DFT results

r2SCAN+rVV10 gives CaLa2HfAs4 (space group P2/m) a ρλ along the worst axis of 105 ×10⁻¹⁶ Ω m².

r2SCAN meta-GGA predicts that trigonal Al12Au7La2 (space group P-3, trigonal) has a ρλ along the worst axis of 24.2 ×10⁻¹⁶ Ω m².

r2SCAN meta-GGA gives monoclinic VTi5C4 (space group C2/m, monoclinic) a ρλ along the worst axis of 23.7 ×10⁻¹⁶ Ω m².

r2SCAN meta-GGA gives orthorhombic Zn3Gd4Si5 (space group Pmm2, orthorhombic) a ρλ along the worst axis of 38.2 ×10⁻¹⁶ Ω m².